First-principles data

the vanadium palladium telluride V$_{5}$Pd$_{25}$Te$_{8}$ [I4/m] was studied in GGA-PBEsol, where its magnetic moment equals 0.00 μB per formula unit. BaNiF$_{4}$ (barium nickel fluoride) [Cmc2$_{1}$] was studied in PBE+U, where its magnetic moment equals 0.00 μB per formula unit. the indium chromium iron oxide InCr$_{2}$Fe$_{3}$O$_{9}$ [Cmcm] was studied in r²SCAN (remark: another spin order may be lower), where its magnetic moment equals 1.01 μB per formula unit. the strontium gold silicide Sr$_{3}$Au$_{4}$Si$_{4}$ [Immm] was studied in r²SCAN, where its magnetic moment equals 0.00 μB per formula unit. Within r2SCAN+rVV10, the cesium lithium tin arsenide Cs$_{3}$Li$_{2}$SnAs$_{3}$ [P-62m] is found to have a magnetic moment of 0.00 μB per formula unit. Within r²SCAN, the lutetium tin oxide Lu$_{2}$Sn$_{4}$O$_{7}$ [P2$_{1}$] is found to have a magnetic moment of 0.00 μB per formula unit. Within PBEsol+SOC, USiS [P4/nmm] (remark: other calculations of this phase find no net moment) is found to have a magnetic moment of 1.25 μB per formula unit. Within r2SCAN+U, the lithium chromium fluoride Li$_{3}$CrF$_{6}$ [P2$_{1}$/c] (remark: the magnetic order is undecided) is found to have a magnetic moment of 3.0 μB per formula unit. Pb2NiWO6 [I4/m] was studied in GGA-PBE (remark: another spin order may be lower), where its magnetic moment equals 2.0 μB per formula unit. the lithium zirconium sulfide Li$_{2}$Zr$_{7}$S$_{9}$ [P-3m1] was studied in r²SCAN, where its magnetic moment equals 0.00 μB per formula unit. Within r²SCAN, CuLi$_{2}$PO$_{4}$ [Pmn2$_{1}$] is found to have a magnetic moment of 0.00 μB per formula unit. Within r²SCAN, K2Na2VMo3O12 [Fmmm] is found to have a magnetic moment of 0.63 μB per formula unit.